First-principles data

URuIn5 [P4/mmm] | DFT (PBEsol) (remark: not the ground state) | volume of the conventional unit cell (7 atoms): 155.7 Å³
Mo<sub>2</sub>VZr [P2/m] | PET-OMat-S (machine-learned potential) | volume of the conventional unit cell (4 atoms): 66.24 Å³
MgHg2Be2Te5 [Imm2] | DFT (r2SCAN) | unit-cell volume (20 atoms): 593.8 Å³
AgLuTe<sub>2</sub> [P2/m] | r2SCAN+rVV10 | unit cell volume: 240.4 Å³ | number of formula units Z: 2 | volume per atom: 30.05 Å³
SnHfS<sub>2</sub>Te<sub>2</sub> [P3m1] | r2SCAN+D3(BJ)+SOC | conventional cell volume: 163.1 Å³ | number of formula units Z: 1
ZrSiO<sub>4</sub> [P2<sub>1</sub>/c] | DFT (r2SCAN) | cell volume V (12 atoms): 120.6 Å³
Ta4Fe4Si7 [I4/mmm] | DFT (r2SCAN) | unit cell volume: 784.2 Å³ | number of formula units Z: 4
NbPt2 [Fmmm] | DFT (r2SCAN) | cell volume V: 194.8 Å³ | number of formula units Z: 4
InHg<sub>2</sub>AgSe<sub>2</sub>S<sub>2</sub> [Pc] | DFT (r2SCAN) | conventional cell volume (Z = 2): 432.3 Å³
Ba2TaVN6 [Amm2] | PET-OMat-S (machine-learned potential) | volume of the conventional unit cell (Z = 2): 341.2 Å³ | volume per atom: 17.06 Å³
BiSr<sub>2</sub>SbO<sub>6</sub> [R-3] | PBEsol+D3(BJ) | unit cell volume (hexagonal axes): 442.2 Å³ | number of formula units Z: 3 | volume per atom: 14.74 Å³
ZrGa<sub>6</sub>CdCu<sub>16</sub>B<sub>8</sub>S<sub>32</sub> [I-4] | r2SCANh | cell volume (128 atoms): 2120 Å³